Simulation summary

Crystal & Symmetry & Theory & Result \\
\hline
PbMg3TeSSe2 & Cm, no. 8 & PET-OMat-S (machine-learned potential) & unit-cell volume 476.5 Å³; number of formula units Z 2 \\
BaRuSbF & P4/nmm, no. 129 & r2SCAN meta-GGA & conventional cell volume (8 atoms) 183.0 Å³ \\
Cs2AlH4F & P4/mmm, no. 123 & r²SCAN+D3(BJ) & cell volume V (8 atoms) 158.4 Å³ \\
KRhF6 & R-3, no. 148 & HSE06 hybrid DFT & cell volume (hexagonal axes, Z = 3) 379.7 Å³ \\
La7Tl & Fm-3m, no. 225 & r2SCAN meta-GGA & conventional cell volume 1092 Å³; number of formula units Z 4 \\
Ta3NbAs3P & C2, no. 5 & DFT (PBE) & unit cell volume 275.4 Å³; number of formula units Z 2; volume per atom 17.21 Å³ \\
BaAg2Si2 & I4/mmm, no. 139 & r²SCAN-L & volume of the unit cell (10 atoms) 219.7 Å³ \\
PbSeO4 & P21/c & r2SCAN meta-GGA & conventional cell volume (24 atoms) 362.2 Å³ \\